Calculated properties

Crystal, Symmetry, Case, Functional, Remark, Result
Mn₂(SO₃)(OH)₂, "Pnma, No. 62", -, r²SCAN+U, -, energy above the hull (EAH) 52 meV atom⁻¹; theoretical density 3.40 g/cm^3
In₃AsS₃, "Cm, No. 8", -, r²SCAN+rVV10, -, ΔHf -0.58 eV atom⁻¹
Li₂Pd (0001), "P6/mmm, No. 191", a half-occupied layer of Li termination above Pd, r²SCAN, -, "surface relaxation Δz of the outer Li atoms (relative to the slab center, outward positive) -0.19 Å"
Tl₂Pu₂TeSe₆, "C2/m, No. 12", -, r²SCAN+rVV10, -, spin splitting between the valence band edges 0.59 eV; opposite-spin CBM relative to the overall CBM 0.26 eV
Zn₃PdAg, "C2/c, No. 15", -, GGA-PBEsol, -, lowest Γ-point phonon frequency excluding acoustic modes (imaginary reported as negative) 48.01 cm⁻¹
PdCu4Al5, P4/mmm, -, r²SCAN, "metallic, and in good metals electrons carry most of the heat", ratio of bulk to shear moduli (K/G) 2.88; longitudinal sound velocity vL 5.71 km s⁻¹; speed of sound (transverse waves) 2.78 km s⁻¹; Debye sound velocity vD 3.13 km s⁻¹; Debye temperature 394 K; minimum lattice thermal conductivity 1.1 W/m·K
Sn₃Sb₂As, "I4/mmm, No. 139", -, r²SCAN+rVV10, -, bulk modulus B0 64 GPa
K₂FeO₄, "Pnma, No. 62", -, r²SCAN+U, -, calculated energy band gap 2.14 eV
Sr₂Cr₃O₈, "P1̄, No. 2", -, r²SCAN+U, -, Nv at 300 K 1.6e+20 cm^-3; spacing between the uppermost valence band and the next one of like spin 0.11 eV; energy separation between the spin-up and spin-down valence-band maxima 1.15 eV
WO(P₂O₇), "C2/m, No. 12", hole-type charge carriers, HSE06+SOC, "The holes are so heavy that they may hop rather than move in bands, which the calculation assumes", "Seebeck coefficient (1e+18 cm⁻³ doping, 300 K) 740 μV/K; Seebeck coefficient (1e+19 cm⁻³ doping, 300 K) 542 μV/K; Seebeck coefficient (1e+20 cm⁻³ doping, 300 K) 342 μV/K; Seebeck coefficient (1e+21 cm⁻³ doping, 300 K) 135 μV/K"
Pd₁₂Cu₆Ge, "R3̄, No. 148", -, r²SCAN, -, ΔHf -0.13 eV atom⁻¹
LiCu2Mn5Te8, P-4m2, "double counting: fixed, bands: r2scan, kelvin: 600, wavelength: 5000", r²SCAN+DMFT at 600 K with no U on the anions and a fixed double counting, -, Eg from paramagnetic DMFT optics 0.0 eV; reflectivity at 5000 nm (DMFT) 75 %; DMFT-calculated linear absorption coefficient for 5000 nm light 16.9 per μm; optical spectral weight ratio SW_DMFT/SW_band (0.5 eV cutoff) 79 %; share of incident solar energy absorbed by a flat surface in DMFT 65 %; visible light transmittance of a 10 nm metal film (DMFT) 53 %
RbAlTi₃O₈, "Cm, No. 8", -, r²SCAN, -, modulus of the aluminum nuclear quadrupole coupling e²Qq/h 3.31 MHz; highest-frequency Al NQR line 0.992 MHz
ReO3-type ScF₃, -, "interstitial Li (Liᵢ), defect formation energy minimized over growth conditions", r²SCAN with HSE06 band edges, further charges may be stable, defect formation enthalpy with the Fermi energy at midgap -2.26 eV
P₂₅Ta₇₅ metallic glass, -, -, r²SCAN, a learned potential made the glass, mass per unit volume 14.1 g/cm^3
Ba3Sn2S7, P21/c, -, r²SCAN+rVV10, -, root-mean-square displacement of Ba along one axis at 0 K 0.043 Å; root-mean-square displacement of Sn along one axis at 0 K 0.040 Å; root-mean-square displacement of S along one axis at 0 K 0.060 Å
P21/m TiS3(001) on Pbca HfO2(001), -, -, r²SCAN+rVV10, -, work per unit area to separate the interface into two free surfaces 0.33 J/m^2; smallest cross-interface atomic separation 2.94 Å; interface dipole potential step ΔV -0.42 eV
LiCaUBr₆, "P3̄1c, No. 163", -, r²SCAN+U, -, energy above the hull (EAH) 37 meV atom⁻¹; theoretical density 4.46 g/cm^3
Ba₂RhH₅, "I4mm, No. 107", -, r²SCAN shifted to the HSE06 gap, -, calculated absorption edge offset above Eg 0.11 eV; photon energy at which the direct absorption coefficient reaches 10 μm⁻¹ 1.12 eV
Cu₂ZnGeTe₃S, "Cm, No. 8", "Al substituting for Ge (Al_Ge), defect formation energy minimized over growth conditions", r²SCAN+rVV10 with HSE06 band edges, -, defect formation enthalpy with the Fermi energy at midgap 0.46 eV
V₃Co₄Zn, "R3̄m, No. 166", -, r²SCAN, -, lowest Γ-point phonon frequency excluding acoustic modes (imaginary reported as negative) 145.2 cm⁻¹
Rb₂Pu₃VO₁₂, "C2/m, No. 12", -, r²SCAN+U, -, saturation magnetic polarisation Js 0.26 T
Cu₂GaAlO₄, "P3̄m1, No. 164", -, HSE, -, "300 K lattice thermal conductivity (LTC) along a from the Peierls–Boltzmann equation using HSE06 31.03 W/m·K; lattice thermal conductivity κb at 300 K from HSE06 BTE calculations 31.03 W/m·K; phonon thermal conductivity along c at 300 K from Boltzmann transport calculations with the HSE06 hybrid functional 51.96 W/m·K; Λ at κ_cum/κL = 0.5 (HSE06 phonon BTE, 300 K) 141.7 nm; direction-averaged LTC in the isotopically pure limit at 300 K (phonon BTE at the HSE06 level) 38.66 W/m·K; Γ_4ph/Γ_total of heat-carrying modes (300 K, BTE, HSE06) 6.9 %"
Rb2TbNpO6, Fm-3m, -, r²SCAN, -, Np–O nearest-neighbor distance 2.02 Å; Tb–O nearest-neighbor distance 2.29 Å; Rb–O nearest-neighbor distance 3.05 Å